Simulation summary

| Formula | Space group | Method | Result |
|---|---|---|---|
| B2 NdHg | - | DFT-PBEsol | unit cell volume 53.87 Å³; number of formula units Z 1; volume per atom 26.93 Å³ |
| ZrPdAgTl | F-43m | SevenNet-0 (machine-learned potential) | unit cell volume 311.0 Å³; number of atoms in the cell 16; volume per atom 19.44 Å³ |
| Be4Al5V3O16 | No. 31 | r²SCAN+U | unit cell volume 485.0 Å³; number of formula units Z 2 |
| Ti4Pt | No. 166 | hybrid DFT (HSE06) | unit cell volume (hexagonal axes) 240.4 Å³; number of formula units Z 3 |
| YSeF | No. 139 | DFT (r2SCAN) | unit cell volume (Z = 8) 611.5 Å³ |
| L21 Pd2ZrAl | - | DFT (r2SCAN) | unit cell volume 265.0 Å³; number of atoms in the cell 16 |
| Cr3NiSi4 | No. 146 | SevenNet-0 (machine-learned potential) | unit cell volume (hexagonal axes, 24 atoms) 287.4 Å³ |
| NaBiFe2O5 | P4/mmm | r²SCAN+rVV10 | unit cell volume 112.5 Å³; number of formula units Z 1 |
| Sc3Ru2In3 | No. 189 | PET-MAD-S 1.6 (machine-learned potential) | unit cell volume 156.8 Å³; number of formula units Z 1 |
| K2CuSb | No. 63 | r²SCAN+rVV10 | unit cell volume 506.6 Å³; number of formula units Z 4 |
| In3ScO6 | No. 155 | DFT-PBEsol | unit cell volume (hexagonal axes) 743.5 Å³; number of atoms in the cell 60; volume per atom 12.39 Å³ |
| WN | No. 186 | r²SCAN+SOC | unit cell volume 46.70 Å³; number of atoms in the cell 4; volume per atom 11.67 Å³ |
| HfZrTi2Ni4Ge4 | No. 6 | DFT (r2SCAN) | unit cell volume 188.5 Å³; number of formula units Z 1 |
| InGa2AlSb4 | No. 25 | PET-OMat-S (machine-learned potential) | unit cell volume 253.0 Å³; number of formula units Z 1 |
| K3SiTe3 | No. 12 | DFT-PBEsol | unit cell volume (28 atoms) 1020 Å³; volume per atom 36.42 Å³ |
| HfPt6Al | No. 123 | r²SCAN+SOC | unit cell volume (Z = 1) 122.9 Å³ |